Calculated properties

## rhombohedral LuPaO4 in No. 166, temperature: 300
r2SCAN meta-GGA results
c-axis lattice thermal conductivity at 300 K from the Boltzmann transport equation with r2SCAN: 6.89 W/mK

## AuAsTe in C2/c, temperature: 300
r2SCAN+rVV10 results
c-axis lattice thermal conductivity at 300 K from the Boltzmann transport equation with r2SCAN: 4.43 W/mK

## ZrSiO4 in I41/amd, temperature: 300
r2SCAN meta-GGA results
c-axis lattice thermal conductivity at 300 K from the Boltzmann transport equation with r2SCAN: 24.15 W/mK
r2SCAN isotope effect P = (κ_pure − κ_nat)/κ_nat on the lattice thermal conductivity at 300 K: 1.95 %
lab value: thermal conductivity 4.05 W/(m K) (zircon, single crystal, along c, 311 K, natural mineral, high vacuum apparatus)